Si$_{12}$O$_{23}$ [P2$_{1}$, monoclinic]
functional: DFT (r2SCAN)
magnetic moment: 0.00 μB/formula unit

MgNi$_{2}$Si$_{2}$ [I4/mmm, tetragonal]
functional: DFT (r2SCAN)
net moment: 0.00 μB/formula unit

LaScS$_{3}$ [Pnma, orthorhombic]
functional: DFT (r2SCAN)
total magnetic moment: 0.00 μB per formula unit

La3FeBi [R3m]
functional: r2SCAN+rVV10
total spin moment per formula unit: 0.00 μB

β-vanadium pentoxide
functional: r2SCAN+U+rVV10
magnetic moment per formula unit: 0.00 μB

RbCu$_{2}$S$_{2}$ [Pnnm, orthorhombic]
functional: rev-vdW-DF2
total magnetic moment: 0.00 μB per formula unit

Sm$_{3}$O$_{4}$F [R$\bar{3}$m, rhombohedral]
functional: DFT (r2SCAN)
remark: 4f moments left out
total spin moment: 0.00 μB per formula unit

La$_{2}$Cu [P6$_{3}$/mmc, hexagonal]
functional: DFT (PBEsol)
net magnetic moment: 0.00 μB per formula unit